SevenNet-0 (machine-learned potential) gives Cu4SiGeTe6 (No. 8) a unit cell volume of 649.7 Å³, a number of formula units Z of 2 and a volume per atom of 27.07 Å³.

HSE06 predicts that Zn4BeS5 (I-4m2) has a cell volume V (Z = 2) of 375.4 Å³.

MACE-MPA-0 (machine-learned potential) gives Ta5NbN3 (Cm) a unit cell volume (18 atoms) of 244.9 Å³.

PBEsol gives CsAlS2 (No. 15) (remark: doubtful: two programs disagree under PBEsol) a conventional cell volume (16 atoms) of 480.7 Å³.